First-principles data

Sr2Ca2Au3 [#166] by r2SCAN -> bare intraband plasma frequency ħω_p 3.34 eV, plasmonic quality factor −ε1/ε2 at 633 nm 1.8, solar absorptance αs (opaque) 35 %, visible light transmittance of a 10 nm film 61 %, hyperbolic window width 0.00 eV
Cs2BaOs3O12 [#166] by r2SCAN -> reflectance trough wavelength 660 nm, reflectance at the dip minimum 12 %
NiCu2Al6 [Immm] by r2SCAN -> stiffness matrix element C44 64.2 GPa, stiffness matrix element C55 54.1 GPa, stiffness matrix element C66 64.7 GPa
AlMoO(PO4)2 [P4/ncc], at 300 K by r²SCAN+U -> median mean free path of heat carriers 3.7 nm, v_median of heat-carrying phonons 2.4 km/s, median τ of heat-carrying phonons 2.0 ps